{"compound": "CdNaBS3", "space_group": "No. 9", "method": "r²SCAN+rVV10", "formation energy [eV/atom]": -0.85}
{"compound": "C9H11FN2O5", "space_group": "No. 4", "method": "r²SCAN+rVV10", "formation energy [eV/atom]": -0.50}